DFT results

Al₅AgIrY [#12] / r2SCAN+D3(BJ) / volume of the unit cell (Z = 4): 571.5 Å³
Ru₂LaKO₆ [#155] / r2SCAN / unit cell volume (hexagonal axes): 363.0 Å³ / number of formula units Z: 3 / volume per atom: 12.10 Å³
Sm3SbO7 [Cmcm] / r2SCAN / volume of the unit cell: 617.8 Å³ / number of formula units Z: 4
Co₃Fe₂Mn [#65] / PET-OMat-S (machine-learned potential) / volume of the conventional unit cell: 137.2 Å³ / number of atoms in the cell: 12
La₅Sr₃Li₄O₁₂ [#6] / r2SCAN+rVV10 / volume of the unit cell: 342.5 Å³ / number of formula units Z: 1
Ag₂S [#63] / HSE06 (remark: doubtful: it relaxed to a cell whose proportions differ from the given one's by over 8%) / unit-cell volume (Z = 4): 269.2 Å³ / volume per atom: 22.44 Å³
Zn₃AgSc₄ [#166] / r2SCAN / unit cell volume (hexagonal axes, Z = 3): 452.6 Å³ / volume per atom: 18.86 Å³
CdIr₄ [#166] / vdW-DF / volume of the conventional unit cell (hexagonal axes, Z = 3): 239.0 Å³
NbI₅ [#2] / r2SCAN+D3 / cell volume: 469.1 Å³ / number of atoms in the cell: 12
L21 InPd₂Gd / PBEsol / volume of the unit cell: 304.8 Å³ / number of atoms in the cell: 16
ZnIn2SnN4 [I-42m] / r2SCAN+rVV10 / cell volume V: 230.6 Å³ / number of atoms in the cell: 16
Fe3Te [Immm] / r2SCAN+rVV10 / unit cell volume: 272.6 Å³ / number of atoms in the cell: 16 / volume per atom: 17.04 Å³
Ti3Ir2NiIn2Si [Ama2] / PBEsol / cell volume: 550.9 Å³ / number of formula units Z: 4 / volume per atom: 15.30 Å³
CuPt [#187] / PBEsol / unit cell volume: 27.01 Å³ / number of formula units Z: 1
Ni₂NbHf [#6] / r2SCAN / unit cell volume (Z = 13): 761.8 Å³
CoAu2AlO4 [R-3m] / r2SCAN / unit cell volume (hexagonal axes): 265.0 Å³ / number of atoms in the cell: 24
paraelectric NbLiO₃ / r2SCAN+rVV10 / unit cell volume (hexagonal axes, Z = 6): 316.2 Å³
Ti2Ta3Hf3 [Immm] / PBEsol / conventional cell volume (Z = 2): 298.3 Å³ / volume per atom: 18.64 Å³
AsSCl [#156] / PBEsol+D3 / volume of the conventional unit cell: 63.39 Å³ / number of atoms in the cell: 3
PtCuAl [P3m1] / SevenNet-0 (machine-learned potential) / volume of the unit cell (Z = 1): 42.97 Å³
AlGa₂In₃N₆ [#8] / PBEsol / cell volume (24 atoms): 314.3 Å³ / volume per atom: 13.09 Å³
Zr3VCo2 [Fmm2] / PBEsol / conventional cell volume (Z = 4): 388.3 Å³
Cu₁₂AsSe₃S₂ [#2] / PBEsol / cell volume V: 551.2 Å³ / number of formula units Z: 2
Ag₂CuCa₈ [#8] / r2SCAN / unit cell volume (22 atoms): 739.6 Å³
SrCaMg4Zn2Sn2 [Amm2] / BEEF-vdW / volume of the conventional unit cell: 519.2 Å³ / number of atoms in the cell: 20
OsLaN [#131] / r2SCAN / unit cell volume (Z = 2): 109.8 Å³
Cd₂MgS₂Se [#156] / SevenNet-l3i5 (machine-learned potential) / unit cell volume (Z = 1): 158.2 Å³
Cd₄PbS₅ [#44] / PET-MAD-S 1.6 (machine-learned potential) / unit cell volume: 541.4 Å³ / number of formula units Z: 2
Ni2VGa [Fm-3m] / PBE / cell volume (Z = 4): 195.5 Å³
Al3Ga3WO12 [R3] / revTPSS / unit cell volume (hexagonal axes, 57 atoms): 549.6 Å³
PtBi2 [P31m] / PBEsol / unit cell volume (9 atoms): 229.9 Å³
Al7P2As3N2 [R3m] / PBEsol / unit cell volume (hexagonal axes): 771.5 Å³ / number of formula units Z: 3